Computed values

At the r2SCAN+rVV10 level, Ce₂Y₂CI₅ (space group C2/m) shows an electric field gradient Vzz at Y of -2.68 ×10²¹ V/m², a quadrupole asymmetry parameter for yttrium of 0.93, an electric field gradient Vzz at C of 0.28 ×10²¹ V/m² and a quadrupole asymmetry parameter for carbon of 0.54.

At the DFT (r2SCAN) level, La₂Pd₄AgSb₃ (space group P-4m2) shows an electric field gradient Vzz at La of 1.08 ×10²¹ V/m², a quadrupole asymmetry parameter for lanthanum of 0.58, a size of the La NMR quadrupolar coupling CQ of 5.40 MHz, a highest ν_NQR(La) of 1.11 MHz, an electric field gradient Vzz at Ag of 7.26 ×10²¹ V/m² and a quadrupole asymmetry parameter for silver of 0.00.

At the r2SCAN+U level, Mn₂NbV₃(PO₄)₆ (space group P1) shows an electric field gradient Vzz at Nb of 1.57 ×10²¹ V/m², a quadrupole asymmetry parameter for niobium of 0.85, a size of the Nb NMR quadrupolar coupling CQ of 12.1 MHz and a highest ν_NQR(Nb) of 1.90 MHz.

At the DFT (r2SCAN) level, La2Rh2Zn3 (space group C2/m) shows an electric field gradient Vzz at La of -5.95 ×10²¹ V/m², a quadrupole asymmetry parameter for lanthanum of 0.24, a size of the La NMR quadrupolar coupling CQ of 29.7 MHz, a highest ν_NQR(La) of 6.32 MHz, an electric field gradient Vzz at Rh of 16.1 ×10²¹ V/m² and a quadrupole asymmetry parameter for rhodium of 0.67.

According to DFT (r2SCAN), NdCo2Si2 (space group I4/mmm) has an electric field gradient Vzz at Co of -4.46 ×10²¹ V/m², a quadrupole asymmetry parameter for cobalt of 0.00, a size of the Co NMR quadrupolar coupling CQ of 45.3 MHz, a highest ν_NQR(Co) of 9.71 MHz, an electric field gradient Vzz at Si of 2.91 ×10²¹ V/m² and a quadrupole asymmetry parameter for silicon of 0.00.

According to DFT (r2SCAN), YCu₂P₂ (space group P-3m1) has an electric field gradient Vzz at P of -0.01 ×10²¹ V/m².

According to r2SCAN+rVV10, BaSrZn3 (space group Cmcm) has an electric field gradient Vzz at Ba of 0.27 ×10²¹ V/m², a quadrupole asymmetry parameter for barium of 0.19, a size of the Ba NMR quadrupolar coupling CQ of 1.54 MHz, a highest ν_NQR(Ba) of 0.775 MHz, an electric field gradient Vzz at Sr of -2.05 ×10²¹ V/m² and a quadrupole asymmetry parameter for strontium of 0.02.

At the DFT (r2SCAN) level, NiRh₄CuIn₂ (space group P4/mmm) shows an electric field gradient Vzz at Cu of 0.28 ×10²¹ V/m², a quadrupole asymmetry parameter for copper of 0.00, a size of the Cu NMR quadrupolar coupling CQ of 1.48 MHz and a highest ν_NQR(Cu) of 0.740 MHz.

According to DFT (r2SCAN), Y₃ZrZn₂ (space group P4/mmm) has an electric field gradient Vzz at Zr of 2.39 ×10²¹ V/m², a quadrupole asymmetry parameter for zirconium of 0.00, a size of the Zr NMR quadrupolar coupling CQ of 10.2 MHz, a highest ν_NQR(Zr) of 3.05 MHz, an electric field gradient Vzz at Zn of -0.94 ×10²¹ V/m² and a quadrupole asymmetry parameter for zinc of 0.00.

According to DFT (r2SCAN), Hf₂CSb (space group R-3m) has an electric field gradient Vzz at Hf of 5.27 ×10²¹ V/m², a quadrupole asymmetry parameter for hafnium of 0.00, a size of the Hf NMR quadrupolar coupling CQ of 429 MHz, a highest ν_NQR(Hf) of 92.0 MHz, an electric field gradient Vzz at C of 0.09 ×10²¹ V/m² and a quadrupole asymmetry parameter for carbon of 0.00.

According to DFT (r2SCAN), Au5In (space group R32) has an electric field gradient Vzz at In of 2.54 ×10²¹ V/m², a quadrupole asymmetry parameter for indium of 0.00, a size of the In NMR quadrupolar coupling CQ of 47.4 MHz and a highest ν_NQR(In) of 7.90 MHz.

At the DFT (r2SCAN) level, Y2NiIn3 (space group Pmm2) shows an electric field gradient Vzz at Ni of 4.66 ×10²¹ V/m², a quadrupole asymmetry parameter for nickel of 0.60, a size of the Ni NMR quadrupolar coupling CQ of 18.3 MHz and a highest ν_NQR(Ni) of 9.66 MHz.